First-principles data

Formula  Symmetry  Method  Density [g/cm³]  Energy above competing phases [meV/atom]  Cohesive energy [eV/atom]  States at Fermi level [per eV per atom]
Ti2VGa  Fm-3m, No. 225  DFT (r2SCAN)  5.76  61  4.51  0.60